Simulation summary

r²SCAN+U gives MnTiV4O12 (C2, no. 5) a fully spin-polarised energy range at the top of the valence band of 1.92 eV and a spin splitting between the conduction band edges of 0.44 eV.

r²SCAN+rVV10 gives CuMg2GeSe4 (I-42m) an imaginary part of the interband dielectric function at 0.5 eV of 0.00, an imaginary part of the interband dielectric function at 0.75 eV of 0.00, an imaginary part of the interband dielectric function at 1 eV of 0.99, an imaginary part of the interband dielectric function at 1.25 eV of 4.9, an imaginary part of the interband dielectric function at 1.5 eV of 5.2 and an imaginary part of the interband dielectric function at 2 eV of 2.2.

r2SCAN gives Hf3Pd2Al4 (C2/m, no. 12) a Hf 5d partial density of states at the Fermi level per eV per Hf atom of 0.99, a Pd 4d partial density of states at the Fermi level per eV per Pd atom of 0.34 and an Al 3p partial density of states at the Fermi level per eV per Al atom of 0.25.

MACE-MPA-0 (machine-learned potential) gives Sc2CoAl8 (P4/mmm, no. 123) a cell volume per atom of 16.5 A^3/atom.